Calculated properties

Task: estimate the r2SCAN+SOC result for FeNbTe3 [P21/m].
Answer: orbital magnetic moment of iron with spins along the b axis 0.104 Bohr magnetons, orbital magnetic moment of niobium with spins along the b axis -0.002 Bohr magnetons, orbital magnetic moment of iron with spins along [1 0 0.48] 0.082 Bohr magnetons and orbital magnetic moment of niobium with spins along [1 0 0.48] -0.004 Bohr magnetons

Q: What does DFT-HSE06 give for CrNpF6 [#148]?
A: The calculated direct band gap is 2.52 eV.